DFT results

linear response in r2SCAN run on Ti4CuO2 in Cmcm finished: electron-phonon coupling constant λ (r2SCAN) = 0.61
r2SCAN shifted to the HSE06 gap run on KBa2Ta3O10 in P4/mmm, tetragonal finished: RI at 589 nm (polarization ⊥ c) = 2.00, refractive index along the c axis at 589 nm = 2.04
r2SCAN run on ordered Cd0.75Zn0.25S in P-43m, cubic finished: crystal density = 4.629 g/cc, average nearest-neighbor distance = 2.425 angstrom, length of lattice vector a = 5.753 angstrom, ⟨dNN⟩ (S site, 4-fold coordination) = 2.494 angstrom
r2SCAN run on CaPd3In2 in P63/mmc finished: partial DOS of Ca 3d states at EF per eV and Ca atom = 0.28, partial DOS of Pd 4d states at EF per eV and Pd atom = 0.20, partial DOS of In 5s states at EF per eV and In atom = 0.077, partial DOS of In 5p states at EF per eV and In atom = 0.49